Sn$_{4}$IrV (I4/mcm) / DFT (PBEsol) / formation enthalpy -0.07 eV per atom
Li3MgZn2N3 (Imm2) / hybrid DFT (HSE06) / formation enthalpy -0.43 eV per atom
CaFe2Si2 (I4/mmm) / DFT (r2SCAN) / formation enthalpy -0.35 eV per atom
GaMgLiH$_{6}$ (P4$_{2}$nm) / DFT (r2SCAN) / formation enthalpy -0.10 eV per atom
AlPS$_{4}$ (I$\bar{4}$) / DFT (PBEsol) / formation enthalpy -0.58 eV per atom
AgMgLaP$_{2}$ (P3m1) / r2SCAN+rVV10 / formation enthalpy -1.04 eV per atom
MoW (P4/nmm) / PET-OMAD-S (machine-learned potential) / formation enthalpy 0.00 eV per atom
LuPmO$_{3}$ (Cm) / DFT (r2SCAN) / formation enthalpy -3.74 eV per atom
NbOBrCl (C2) / vdW-DF-cx / formation enthalpy -1.78 eV per atom
VMnTl$_{2}$Cl$_{6}$ (R$\bar{3}$) / r2SCAN+U / formation enthalpy -1.45 eV per atom
PbNa$_{2}$Cl$_{4}$ (I4/mmm) / r2SCAN+rVV10 / formation enthalpy -1.79 eV per atom
CaRh2Si2 (I4/mmm) / DFT (r2SCAN) / formation enthalpy -1.05 eV per atom
LaSi$_{2}$P$_{6}$ (Cmc2$_{1}$) / r2SCAN+rVV10 / formation enthalpy -0.57 eV per atom
RhH2 (Fm-3m) / DFT (r2SCAN) / formation enthalpy 0.00 eV per atom
Ni$_{3}$CoMg$_{2}$ (P6$_{3}$/mmc), non-spin-polarized / DFT (r2SCAN) / formation enthalpy -0.04 eV per atom
W$_{4}$Si$_{8}$N$_{16}$Se$_{3}$ (P1) / r2SCAN+rVV10 / formation enthalpy -1.03 eV per atom
ZnBaSbH (P3m1) / DFT (PBE) / formation enthalpy -0.67 eV per atom
AlKS$_{2}$ (Pna2$_{1}$) / DFT (r2SCAN) / formation enthalpy -1.46 eV per atom
Na$_{2}$SiTe$_{3}$ (P$\bar{1}$) / r2SCAN+rVV10 / formation enthalpy -0.63 eV per atom
OsW$_{2}$V$_{5}$ (Amm2) / DFT (r2SCAN) / formation enthalpy -0.13 eV per atom
ZrGeSi (Cmcm) / DFT (r2SCAN) / formation enthalpy -0.65 eV per atom
ZnAgPO$_{4}$ (P2$_{1}$/c) / DFT (r2SCAN) / formation enthalpy -1.80 eV per atom
Os$_{3}$Eu$_{2}$B$_{5}$ (C2) / DFT (PBE) / formation enthalpy -0.41 eV per atom
Ga$_{3}$Pd$_{7}$ (C2/m) / DFT (r2SCAN) / formation enthalpy -0.55 eV per atom